Compound	Symmetry	Method	Crystal density [g/cc]	Energy relative to competing phases [meV atom⁻¹]	Cohesive energy [eV per atom]
tetragonal NaMn$_{2}$CuP$_{2}$	I4mm, #107	r²SCAN	3.66	83	3.50